First-principles data

Formula & Space group & Method & Result \\
\hline
W3Mo & P4/mmm & DFT (r2SCAN) & resistivity at room temperature with current parallel to a 5.5 μΩ-cm; resistivity ρc at room temperature 5.6 μΩ-cm \\
FePd6Ag & P4/mmm & DFT (r2SCAN) & mean Bader charge on iron atoms 0.88 e; mean Bader charge on palladium atoms -0.17 e; mean Bader charge on silver atoms 0.13 e \\